Calculated properties

* cubic Sn$_2$Ag$_3$Si$_3$P$_6$ (No. 217): r2SCANh unit cell volume (56 atoms) 1126 Å³, volume per atom 20.11 Å³
* orthorhombic Al$_5$Ni$_3$Co$_2$ (No. 65): PET-OMat-S (machine-learned potential) unit cell volume (Z = 2) 237.3 Å³